Calculated properties

Calculations on Al0.625Ga0.375As/In0.1875Al0.8125As0.25P0.75 on AlAs(110) with HSE06 + SOC yield a conduction band lineup (second layer measured from the first layer) of -0.301 eV, a valence band lineup (first layer measured from the second layer) of 0.395 eV, a calculated E$_g$(first layer) of 1.97 eV and a calculated E$_g$(second layer) of 2.06 eV. With r2SCAN meta-GGA, we obtain for Hf6Ru7Ga16 [Fm-3m] a heat of formation of -0.46 eV/atom. Calculations on K$_2$TaRuO$_6$ [No. 225] with PBEsol+DMFT (remark: not the ground state) yield a highest long-lived on-site d-electron moment in the paramagnetic (PM) phase of 2.235 Bohr magnetons and a highest instantaneous on-site magnetic moment of the d electrons of 2.582 Bohr magnetons. With r2SCAN meta-GGA, we obtain for a (10$\bar{1}$4) slab of LuBi(BO$_3$)$_2$ [No. 148] a surface ionization potential (IP) of 6.22 eV. Calculations on Sr$_2$Ag$_2$BiSb [No. 187] with r2SCAN+rVV10 yield a bulk modulus of 46 GPa. Calculations on Sr$_2$Al$_2$TiGeO$_6$(BO$_3$)$_2$ [No. 148] with r2SCAN meta-GGA yield a crystal density of 4.00 g/cm3, an energy above the lowest-energy combination of other phases of 34 meV per atom and a cohesive energy E$_c$ of 6.26 eV/atom. With r2SCAN+rVV10 with HSE06 band edges, we obtain for the rhombohedral SrSn$_2$As$_2$(0001)/trigonal MgI$_2$(0001) interface (remark: this method failed a lab check: a barrier's change between two metals on one substrate) a φ$_{Bn}$ of 0.854 eV and a φ$_{Bp}$ of 3.28 eV. With r2SCAN+rVV10, we obtain for RbNdTe2 [R-3m] a 1D u$_{rms}$(Rb) at 0 K of 0.053 angstrom, a 1D u$_{rms}$(Nd) at 0 K of 0.039 angstrom and a 1D u$_{rms}$(Te) at 0 K of 0.041 angstrom.